Crystal, Space group, Method, Result
Sn2B2O5, "P1, #1", r2SCAN shifted to the HSE06 gap, refractive index at 589 nm (at 30° from b) 2.13; refractive index at 589 nm (at 47° from c) 2.14; refractive index at 589 nm (at 47° from a) 2.16
Na4Pd3O8, R-3m, r2SCAN shifted to the HSE06 gap, refractive index at 589 nm (across c) 2.56; refractive index at 589 nm (along c) 2.24
C16H38N4O4, "P-1, #2", r2SCAN+rVV10 shifted to the HSE06 gap, refractive index at 589 nm (at 48° from c) 1.56; refractive index at 589 nm (at 33° from a) 1.62; refractive index at 589 nm (at 47° from c) 1.63
K2TiW3O12, R-3m, r2SCAN shifted to the HSE06 gap, refractive index at 589 nm (across c) 2.25; refractive index at 589 nm (along c) 2.35
Fr2BiF6, "P-3m1, #164", r2SCAN shifted to the HSE06 gap, refractive index at 589 nm (across c) 1.67; refractive index at 589 nm (along c) 1.65
Au2SiS3, "Cmc21, #36", r2SCAN+rVV10 shifted to the HSE06 gap, refractive index at 589 nm (along a) 2.66; refractive index at 589 nm (along b) 2.81; refractive index at 589 nm (along c) 2.93
C14H16O4S, "P-1, #2", r2SCAN+rVV10 shifted to the HSE06 gap, refractive index at 589 nm (at 19° from a) 1.62; refractive index at 589 nm (at 30° from c) 1.80; refractive index at 589 nm (at 9° from b) 1.90
LiBaGaF6, "P312, #149", r2SCAN shifted to the HSE06 gap, refractive index at 589 nm (across c) 1.44; refractive index at 589 nm (along c) 1.45
RbGd2AgS4, "Cmcm, #63", r2SCAN+rVV10 shifted to the HSE06 gap, refractive index at 589 nm (along a) 2.56; refractive index at 589 nm (along b) 2.47; refractive index at 589 nm (along c) 2.58
Na2BiIO6, "P21/c, #14", r2SCAN shifted to the HSE06 gap, refractive index at 589 nm (at 21° from a) 2.16; refractive index at 589 nm (at 56° from c) 2.17; refractive index at 589 nm (along b) 2.18
C13H10BrNO, P-1, r2SCAN+rVV10 shifted to the HSE06 gap, refractive index at 589 nm (at 15° from b) 1.64; refractive index at 589 nm (along a) 1.92; refractive index at 589 nm (at 32° from c) 2.19
Rb2NaAl3F12, "R-3m, #166", r2SCAN shifted to the HSE06 gap, refractive index at 589 nm (across c) 1.38; refractive index at 589 nm (along c) 1.37
K3CmSb2O6, "P-3m1, #164", r2SCAN shifted to the HSE06 gap, refractive index at 589 nm (across c) 1.96; refractive index at 589 nm (along c) 1.87
Bi2SeS2, "R-3m, #166", r2SCAN+rVV10 shifted to the HSE06 gap, refractive index at 589 nm (across c) 4.96; refractive index at 589 nm (along c) 4.61
Cs4ZnO3, "P21/c, #14", r2SCAN+rVV10 shifted to the HSE06 gap, refractive index at 589 nm (along b) 1.90; refractive index at 589 nm (at 56° from c) 1.92; refractive index at 589 nm (at 31° from a) 1.97
Cd3Te2S, P3m1, r2SCAN shifted to the HSE06 gap + spin-orbit coupling, refractive index at 589 nm (across c) 2.73; refractive index at 589 nm (along c) 2.80